Calculated properties

spinel FeV₂O₄ by HSE06+D3 (remark: D3 may have made this false) => bulk modulus 182 GPa
orthorhombic SrLaSi₂ (strontium lanthanum silicide) (Pmc2₁) by MACE-MPA-0 (machine-learned potential) => bulk modulus 53 GPa
orthorhombic Mg₂NiO₃ (magnesium nickel oxide) (Immm) by SevenNet-0 (machine-learned potential) => bulk modulus 156 GPa
monoclinic V₃Si₂O₈ (Pc) by r2SCAN+U => bulk modulus 186 GPa
tetragonal Sr₂Sc₂O₅ (strontium scandium oxide) (P4/mmm) by r²SCAN => bulk modulus 123 GPa
hexagonal intermetallic GdIrIn (P6̄2m) by r²SCAN => bulk modulus 117 GPa
trigonal BaInVF₆ (barium indium vanadium fluoride) (P3m1) by r2SCAN+U => bulk modulus 46 GPa
monoclinic In₃PTe₃ (Cc) by r²SCAN => bulk modulus 35 GPa
Ba2Cu2ThS5 (C2/m) by r2SCAN+rVV10 => bulk modulus 57 GPa
orthorhombic IrGaS (iridium gallium sulfide) (Pmn2₁) by PBEsol => bulk modulus 152 GPa
monoclinic Ca₆SeS₅ (C2/m) by PET-OMAD-S (machine-learned potential) => bulk modulus 59 GPa
orthorhombic intermetallic Sc₆Ni₅Zn (Cmmm) by r²SCAN => bulk modulus 110 GPa